formula  symmetry  functional  result
KCN  P4mm  r²SCAN  unit cell volume (Z = 1) 59.55 Å³
Rb4CoO4  P-1  r²SCAN+U  unit cell volume (18 atoms) 377.1 Å³